Simulation summary

[r2SCAN+U] CoMnO2 in P21/c, #14: calculated density = 4.58 g/cm³, energy above the lowest-energy combination of other phases = 51 meV atom⁻¹
[r²SCAN] KPtAs in P63/mmc, #194: calculated density = 6.59 g/cm³, energy above the lowest-energy combination of other phases = 14 meV atom⁻¹, E_coh = 3.65 eV per atom, density of states at the Fermi level = 0.74 per eV per atom
[GGA-PBEsol] GaIn2P3 in P3m1, #156: calculated density = 4.599 g/cm³, average nearest-neighbour interatomic distance = 2.447 Å, lattice parameter a = 4.053 Å, unit-cell parameter c = 9.955 Å, average In-site bond length (4 nearest neighbors) = 2.518 Å
[r²SCAN] PtCuAl in P-3m1, #164: calculated density = 11.59 g/cm³, energy above the lowest-energy combination of other phases = 63 meV atom⁻¹, E_coh = 5.07 eV per atom, density of states at the Fermi level = 0.29 per eV per atom